Computed values

Within r2SCAN+rVV10, amorphous Ga13Se55Te32 (remark: a learned potential made the glass) is found to have a phonon contribution to the entropy at 300 K of 5.38 k_B per atom and a zero-point vibrational energy of 22.8 meV/atom.
Within r2SCAN+rVV10, glassy (Ta2O5)0.69(Al2O3)0.26(Ga2O3)0.05 (remark: a learned potential made the glass) is found to have a phonon contribution to the entropy at 300 K of 2.27 k_B per atom and a zero-point vibrational energy of 76.0 meV/atom.